## Cs2Na2STe (space group P4mm)
DFT-r2SCAN results
hole eff. mass (directional harmonic avg.): 1.164 m_e

## cubic perovskite CsHgF₃, -3.6% biaxial strain parallel to (111), zero out-of-plane strain
DFT-r2SCAN results
remark: doubtful
hole eff. mass (directional harmonic avg.): 0.817 m_e

## beryllium aluminum telluride (BeAl₂Te₄) (space group I4̄)
DFT (LDA) results
hole eff. mass (directional harmonic avg.): 0.287 m_e

## gallium aluminum antimonide (Ga₃Al₄Sb₇) (space group I4̄m2)
DFT-PBEsol results
hole eff. mass (directional harmonic avg.): 0.110 m_e
Voigt–Reuss–Hill shear modulus: 29.99 GPa
polycrystalline Young's modulus (Hill): 75.67 GPa
C11: 98.40 GPa
C12: 21.42 GPa